Calculated properties

| Compound | Space group | System | Functional | Remark | Result | experimental value |
|---|---|---|---|---|---|---|
| (010)-oriented monoclinic Ga$_2$PSb surface | Cm | film thickness 4.1 Å | PBEsol | - | conduction band minimum below the vacuum level 3.77 eV | - |
| tetragonal NpI$_4$Cl | I4/m | - | r2SCAN+rVV10 | - | formation energy from the elements -1.03 eV per atom | - |
| orthorhombic CuC$_2$N$_3$ (copper(I) dicyanamide) | Cmcm | (010) biaxial strain, ε = +2% | HSE06+BSE | - | lowest direct exciton binding energy 0.854 eV; lowest dipole-allowed exciton energy 3.272 eV; index of refraction n at a wavelength of 589 nm accounting for electron-hole attraction 2.268 | - |
| tetragonal Ba$_4$CaAu$_2$O$_8$ | I4/mmm | - | r2SCAN | - | atomic volume 16.7 Å3/atom | - |
| monoclinic Ag$_3$AlF$_6$ (silver hexafluoroaluminate) | C2/m | - | HSE06 | - | computed E$_g$^dir 3.37 eV | - |
| tetragonal MgGaAlO$_4$ | P4$_1$22 | - | r2SCAN | - | one-dimensional rms displacement of Mg atoms at 0 K 0.047 Å; one-dimensional rms displacement of Ga atoms at 0 K 0.035 Å; one-dimensional rms displacement of Al atoms at 0 K 0.041 Å; one-dimensional rms displacement of O atoms at 0 K 0.050 Å | - |
| tetragonal Sr$_2$Mg$_4$Sn$_3$Ge | P$\bar{4}$m2 | - | r2SCAN | - | V$_{zz}$ at the Sr nucleus 1.65 ×10²¹ V/m²; electric field gradient asymmetry η at the strontium nucleus 0.22; absolute value of the nuclear quadrupole coupling constant of strontium 12.2 MHz; highest zero-field quadrupole resonance frequency of the Sr nuclei 2.02 MHz; V$_{zz}$ at the Ge nucleus -14.9 ×10²¹ V/m²; electric field gradient asymmetry η at the germanium nucleus 0.00 | - |
| Ir9O | P21/m | - | r2SCAN | - | net magnetization 0.00 μB per atom | - |
| monoclinic ZnInGeAs$_3$ | Cm | (001) biaxial strain, ε = -3% | HSE06 | doubtful | computed E$_g$ 0.40 eV | - |
| hexagonal Hf$_3$MnAl$_3$Ge$_2$ | P$\bar{6}$2m | - | r2SCAN | - | intraband plasma frequency 2.40 eV; root-mean-square Fermi velocity 3.16 ×10⁵ m/s; ρ·λ 30.1 ×10⁻¹⁶ Ω m²; smallest intraband plasma frequency 2.37 eV; plasma frequency along the direction where it is highest 2.41 eV; ρ × λ (best axis) 26.9 ×10⁻¹⁶ Ω m² | - |
| SrNiPdAs2 | I4/mmm | - | r2SCAN | - | interband imaginary permittivity ε″ at 3 eV 9.3; interband imaginary permittivity ε″ at 5 eV 6.9 | - |
| monoclinic Ti$_5$Al$_2$ | C2/m | 6 GPa | HSE06 | - | lowest zone-center optical phonon frequency (negative if imaginary) 175.6 cm-1 | - |
| tetragonal LaCo$_2$Al$_2$B | P4/mmm | - | r2SCAN | - | La magnetic moment 0.04 μB; Co magnetic moment 0.78 μB; B magnetic moment -0.03 μB | - |
| zinc-blende GaAs | F-43m | S on As's site | HSE06 | further charges may be stable | (+/0) charge transition level below the CBM 0.00 eV | GaAs (F-43m): defect level below the conduction band = 6.1 meV (for S, donor, As site) |
| rhombohedral InAlO$_3$ | R$\bar{3}$ | indium-site vacancy | the study of a defect (r2SCAN, against HSE06's band edges, with one trapped carrier's self-interaction removed) | - | defect formation enthalpy at mid-gap E$_F$ under the growth conditions most favourable to the defect 3.68 eV | - |
| BaSnF4 | R-3m | - | r2SCAN shifted to the HSE06 gap | - | direct optical absorption onset E$_{onset}$ at 1 μm⁻¹ 5.12 eV; computed onset–gap separation (E$_{onset}$ − E$_{gap}$) 0.24 eV; direct optical absorption onset E$_{onset}$ at 10 μm⁻¹ 5.21 eV; direct absorption coefficient at 589 nm 0.00 per μm; maximum theoretical PV efficiency for a 0.5-micrometer-thick absorber (direct absorption only) 0.0 % | - |